Q: What does DFT (PBE) give for Ca3Mn7BC (space group P-3m1)?
A: The unit cell volume (Z = 2) is 369.8 Å³.

Task: estimate the r²SCAN+rVV10 result for Ag3Cr2P2S10 (space group Cm).
Answer: unit cell volume (34 atoms) 702.8 Å³

Q: What does optB88-vdW give for AgGaSeTe (space group R3m)?
A: The unit cell volume (hexagonal axes, 12 atoms) is 314.8 Å³.

Task: estimate the DFT (r2SCAN) result for Ca2ScAsS2 (space group I4/mmm).
Answer: unit cell volume 265.7 Å³ and number of atoms in the cell 12